Computed values

Li₂Se₂ (space group P6₃/mmc, No. 194) by HSE06 → cell volume 155.0 Å³, number of atoms in the cell 8, volume per atom 19.38 Å³
BaNiTiS₃ (space group Cmcm, No. 63) by r2SCAN → cell volume 466.8 Å³, number of atoms in the cell 24, volume per atom 19.45 Å³